Simulation summary

Crystal, Space group, Functional, Result
rhombohedral Ta5V2, R-3m, PBEsol, conventional cell volume (hexagonal axes) 345.0 Å³; number of formula units Z 3
monoclinic Na2H2OSe, Pm, SevenNet-l3i5 (machine-learned potential), conventional cell volume 106.3 Å³; number of atoms in the cell 6
tetragonal Mg2Sc2InGaC4, I-42m, PET-OMat-S (machine-learned potential), conventional cell volume 312.4 Å³; number of formula units Z 2; volume per atom 15.62 Å³
rhombohedral Sc4Cu2AuAl, R-3m, r2SCAN, "conventional cell volume (hexagonal axes, Z = 3) 439.2 Å³"
monoclinic Cs2RbKF4, P2/m, PBEsol, conventional cell volume 186.4 Å³; number of atoms in the cell 8
cubic Zn8Se7S, F-43m, HSE06, conventional cell volume 1455 Å³; number of formula units Z 4
cubic Rh2Sb, Fm-3m, PBEsol, conventional cell volume 212.2 Å³; number of formula units Z 4
tetragonal BAlN2, P-4m2, PET-OMat-S (machine-learned potential), conventional cell volume (4 atoms) 32.81 Å³; volume per atom 8.203 Å³